Compound; Symmetry; Case; Method; Remark; Result
ordered Mg0.25Zn0.75S; P-43m, #215; substitutional nickel on the magnesium site (Ni_Mg), in the growth limit that most favours this defect; r²SCAN with HSE06 band edges; -; "ΔEf(q = +1) with the Fermi energy at the VBM -0.23 eV; ΔEf(q = 0) with the Fermi energy at the VBM 0.39 eV; ΔEf(q = -1) with the Fermi energy at the VBM 2.95 eV; ΔEf(q = -2) with the Fermi energy at the VBM 6.97 eV"
Ca2Rh4CuSb3; P-4m2; -; r2SCAN meta-GGA; -; bulk modulus 113 GPa
CdO4PRb; P21/m, #11; -; r2SCAN meta-GGA; -; "DOS effective mass md* of the conduction band 0.51 m₀; conduction band effective density of states Nc at room temperature 9.3e+18 cm⁻³; energy offset of the second conduction band from the first 2.27 eV; hole eff. mass 7.1 m₀; valence band DOS mass 11 m₀; hole effective density of states (Nv) at room temperature 9.6e+20 cm⁻³"
Cl3NaV; C2/c, #15; -; r²SCAN+U; -; formation energy from the elements -1.77 eV per atom
K2U3Te4O18; P-1; -; r2SCAN meta-GGA; -; "effective mass of holes at an angle of 12° to [101] 2.9 m₀; effective mass of holes at an angle of 18° to [11−1] 5.0 m₀; effective mass of holes at 18° to the b-axis 7.9 m₀"
Cr2Mn3Ti; P4/mmm, #123; -; r2SCAN meta-GGA; -; "mean Bader basin volume V_Bader of Ti 11.4 Å^3; mean Bader basin volume V_Bader of Cr 13.6 Å^3; mean Bader basin volume V_Bader of Mn 15.6 Å^3"
AcNpRb2Se4; P2/m, #10; -; r²SCAN+rVV10; -; "hole effective density of states (Nv) at room temperature 3.1e+19 cm⁻³; energy separation to the next valence band of the same spin 0.17 eV; ΔE to VB top of opposite spin 1.61 eV"
Ta2WGe6; C222; -; r2SCAN meta-GGA; metallic, and in good metals electrons carry most of the heat; "Wiedemann–Franz electronic thermal conductivity at room temperature 16 W/mK; Pugh ratio (K/G) 1.42; longitudinal wave speed cL 5.37 km/s; shear-wave speed cs 3.24 km/s; vm 3.58 km/s; TD 425 K; minimum lattice contribution to the thermal conductivity 1.0 W/mK"
Ir2MnRh; I-4m2, #119; -; r2SCAN meta-GGA; -; "Mn 3d PDOS at EF (states/eV/Mn atom) 0.57; Rh 4d PDOS at EF (states/eV/Rh atom) 0.92; Ir 5d PDOS at EF (states/eV/Ir atom) 0.90"
FeNbPtRh; Pmmm, #47; -; r2SCAN meta-GGA; -; density of states at the Fermi level 0.34 per eV per atom
Al2LaNi; Cmcm, #63; -; r2SCAN meta-GGA; -; formation energy from the elements -0.61 eV per atom
Al3Ru2; I4/mmm, #139; substitutional antimony on the ruthenium site (Sb_Ru), substituted fraction x = 1/10; r2SCAN meta-GGA; -; substitution energy 3.63 eV
OSb2Te2; C2/m, #12; conduction electrons; r²SCAN + SOC; The undoped crystal's own electrons and holes change the coefficient by 10 μV/K or more up to 10¹⁹ per cm³ at 300 K, up to 10²⁰ at 600 K and up to 10²⁰ at 900 K, and the second set's often at heavier doping and lower temperature too. Those values hang on the gap, and on giving electrons and holes the same relaxation time. r2SCAN usually makes a gap too narrow. HSE06 gives these bands a gap of 0.35 eV; "thermopower S with 1e+18 carriers/cm³ at 600 K -105 μV/K; thermopower S with 1e+19 carriers/cm³ at 600 K -139 μV/K; thermopower S with 1e+20 carriers/cm³ at 600 K -172 μV/K; thermopower S with 1e+21 carriers/cm³ at 600 K -23 μV/K"
CdGeSe4Zn; I-4, #82; (001) in-plane biaxial strain of -1.5%; MACE-MPA-0 (machine-learned potential); -; "ΔE vs. the undeformed cell 2.220 meV per atom; mean biaxial stress (tension positive) -0.894 GPa"
C14H16CuF6N8O6S2; P-1; -; r²SCAN+rVV10; -; "electron occupation of the 3d subshell per copper atom 9.3; mean energy of the filled copper 3d states measured from the valence band edge -1.99 eV; electron occupation of the 2p subshell per carbon atom 2.7; mean energy of the filled carbon 2p states measured from the valence band edge -4.90 eV; electron occupation of the 2p subshell per oxygen atom 4.8; mean energy of the filled oxygen 2p states measured from the valence band edge -3.62 eV"
C7H5BF2O3; P21/c, #14; -; HSE06 hybrid DFT; -; "computed minimum direct energy gap 3.55 eV; computed Eg (with SOC) 3.40 eV"
ordered CuIn0.5Al0.5Se2; I-42m, #121; free holes; r²SCAN + SOC; The undoped crystal's own electrons and holes change the coefficient by 10 μV/K or more up to 10¹⁹ per cm³ at 600 K and up to 10¹⁹ at 900 K, and the second set's often at heavier doping and lower temperature too. Those values, of which some even have their sign reversed, hang on the gap, and on giving electrons and holes the same relaxation time. r2SCAN usually makes a gap too narrow. HSE06 gives these bands a gap of 1.14 eV; "(PF/τ)_max (300 K) 15 ×10¹⁰ W/(m K² s); (PF/τ)_max (600 K) 46 ×10¹⁰ W/(m K² s); (PF/τ)_max (900 K) 72 ×10¹⁰ W/(m K² s)"
Sr3SeS2; P-3m1; at 300 K; r²SCAN+rVV10; -; "phonon thermal conductivity along the a axis 7.9 W/mK; κL,b 7.9 W/mK; lattice thermal conductivity along the c axis 7.8 W/mK"
Ba3SrZn2W2O12; R3m; Zn vacancy, site 3a at 0 0 0.63, in the growth that favours it most; r²SCAN with HSE06 band edges; -; "ΔEf(q = +2) with the Fermi energy at the VBM 0.96 eV; ΔEf(q = +1) with the Fermi energy at the VBM 2.07 eV; ΔEf(q = 0) with the Fermi energy at the VBM 3.97 eV; ΔEf(q = -2) with the Fermi energy at the VBM 5.43 eV"
CrRuV2; Fm-3m, #225; -; r2SCAN meta-GGA; -; "mean Bader effective charge QB of V 0.86 e; mean Bader effective charge QB of Cr -0.02 e; mean Bader effective charge QB of Ru -1.70 e"
Ag2CoSc8; C2/m, #12; -; r2SCAN meta-GGA; -; bulk modulus −V(∂P/∂V) 69.6 GPa
Si-wadeite (K2O9Si4); -; free holes; HSE06 + SOC; -; "thermopower S with 1e+18 carriers/cm³ at room temperature 692 μV/K; thermopower S with 1e+19 carriers/cm³ at room temperature 494 μV/K; thermopower S with 1e+20 carriers/cm³ at room temperature 297 μV/K; thermopower S with 1e+21 carriers/cm³ at room temperature 116 μV/K"
AgMgSr2; P4/mmm, #123; cell parameters taken from Sr2AgZn; r2SCAN meta-GGA; -; "D(E) averaged from about 0.2 eV below to about 0.2 eV above EF 0.889 states/eV per atom; ħω_p (directional average) 5.065 eV; free-carrier plasma energy in the ab plane 5.064 eV; intraband plasma frequency ωp (E ∥ c) 5.066 eV; direction-averaged ρλ 12.11 10⁻¹⁶ Ω m²; basal-plane resistivity scaling figure of merit (ρ0λ) 11.96 10⁻¹⁶ Ω m²"
BaCoHo2O5; Pnma, #62; -; r²SCAN+U; -; "Neel point ignoring 4f magnetism 4.6 K; molecular-field ordering temperature without the contribution of the 4f moments 6.9 K; θCW without 4f moments -5.0 K; width of the magnon spectrum 1.5 meV; highest magnon speed 0.89 km/s; min. magnon speed 0.21 km/s"
CsO8Se2Y; P-3m1, #164; substitutional fluorine on the oxygen site (F_O), 2d site at (1/3, 2/3, 0.09); HSE06 hybrid DFT; The perfect crystal gains by a distortion that a defect or a carrier set off in another calculation, so it is probably unstable at 0 K, and these numbers are for the undistorted form; "ε(+/−) − Ev 2.99 eV; Ec − ε(+/−) 3.17 eV"
Co3FePd3; Imm2, #44; external pressure of 12 GPa; v2-sregTM; -; "D(E) averaged from about 0.2 eV below to about 0.2 eV above EF 0.659 states/eV per atom; spin polarization near the Fermi level -63.17 %; largest local spin magnetic moment μ_spin 2.831 Bohr magnetons"
GaIrRhSc; Pmmm, #47; -; r2SCAN meta-GGA; metallic, and in good metals electrons carry most of the heat; "Pugh ratio (K/G) 2.49; longitudinal wave speed cL 5.10 km/s; shear-wave speed cs 2.61 km/s; vm 2.92 km/s; TD 353 K; minimum lattice contribution to the thermal conductivity 0.95 W/mK"
AuIrSn4; P4/mmm, #123; -; DFT (PBEsol); -; V/N 22.9 Å³/atom
C2H5CuINS; P31c, #159; -; r²SCAN+rVV10; -; "conduction-band effective mass parallel to the ab plane 0.95 m₀; me* along c 1.6 m₀"
AgCaCl6Cr; P-31c, #163; -; r²SCAN+U; -; me* 3.00 m₀
B2O5Pb2; P1, #1; substitutional thallium on the lead site (Tl_Pb), Wyckoff site 1a, x = 0.57, y = 0.95, z = 0.86; r²SCAN with HSE06 band edges; -; "ε(+/0) − Ev 0.78 eV; Ec − ε(+/0) 2.99 eV; ε(0/−) − Ev 0.98 eV; Ec − ε(0/−) 2.79 eV"
Mg2MnO4; P4122, #91; -; HSE06 hybrid DFT; -; "electronic part of the relative permittivity (εel) 4.03; refractive index 2.01; double refraction 0.019; normal-incidence reflectance below the band gap 0.112; electronic contribution to the polarizability 8.60 Å³ per formula unit"